formula, space group, system, functional, remark, band-edge effective density of states at T = 300 K [×10¹⁹ per cm³], "S (model, 1e18 cm⁻³, 300 K) [μV/K]", modeled (S²σ)_max at 300 K [μW/(cm K²)], electronic contribution to the dielectric constant, total dielectric constant (electronic + ionic), phonon cutoff energy [meV]
alpha-germanium selenide, Pnma, conduction electrons, PBEsol on HSE06 bands + spin-orbit coupling, "Along at least one direction, the mobility isn't converged", 1.8, -510, 19, 13.0, 19.9, 28